Q: What does r2SCAN+rVV10 give for LaAsI6 (R3, rhombohedral)?
A: The cell volume (hexagonal axes, 24 atoms) is 1010 Å³.

Task: estimate the r2SCAN meta-GGA result for V3Cr2W3 (Fmmm, orthorhombic).
Answer: unit cell volume (Z = 4) 443.1 Å³